Simulation summary

When CrCo<sub>2</sub> (Immm) is calculated with DFT (PBEsol) (remark: another spin order may be lower), the net magnetic moment is 0.90 μB per formula unit. When Fe<sub>2</sub>Nb<sub>2</sub>O<sub>7</sub> (C2/m) is calculated with r2SCAN+U, the net magnetic moment is 0.00 μB per formula unit. We ran r2SCAN meta-GGA on Ge<sub>2</sub>NbO<sub>6</sub> (C2/m) and found that its net magnetic moment is 0.00 μB per formula unit. When Y<sub>2</sub>PtAs<sub>2</sub> (P6<sub>3</sub>/mmc) is calculated with r2SCAN meta-GGA, the net magnetic moment is 0.00 μB per formula unit. When Ca<sub>2</sub>Mn<sub>3</sub>O<sub>8</sub> (C2/m) is calculated with r2SCAN+U+rVV10 (remark: the magnetic order is undecided), the net magnetic moment is 9.00 μB per formula unit. We ran r2SCAN+U on Li2Mn3O2F4 (C2) (remark: the magnetic order is undecided) and found that its net magnetic moment is 5.00 μB per formula unit. When TaSCl (P6<sub>3</sub>mc) is calculated with r2SCAN+rVV10, the net magnetic moment is 0.00 μB per formula unit. We ran r2SCAN meta-GGA on In2Al2V2O9 (Pbam) (remark: another spin order may be lower) and found that its net magnetic moment is 2.00 μB per formula unit. We ran r2SCAN meta-GGA on HfPtGa (P63mc) and found that its net magnetic moment is 0.00 μB per formula unit. We ran PBE+U on LiAgMn<sub>2</sub>F<sub>6</sub> (P2<sub>1</sub>/m) and found that its net magnetic moment is 0.00 μB per formula unit. When Ti4MoSe8 (C2/m) is calculated with HSE06 hybrid DFT (remark: another spin order may be lower), the net magnetic moment is 1.74 μB per formula unit. When CoIr (P2/m) is calculated with r2SCAN meta-GGA, the net magnetic moment is 0.00 μB per formula unit. When Ir2SiO6 (P-421m) is calculated with r2SCAN meta-GGA, the net magnetic moment is 0.00 μB per formula unit. We ran r2SCAN meta-GGA on SrCoSi<sub>3</sub> (I4mm) and found that its net magnetic moment is 0.00 μB per formula unit. When PbTaSe<sub>2</sub> (P-6m2) is calculated with PBE0, the net magnetic moment is 0.19 μB per formula unit. When MnTe (I-4m2) is calculated with DFT-LDA, the net magnetic moment is 0.00 μB per formula unit.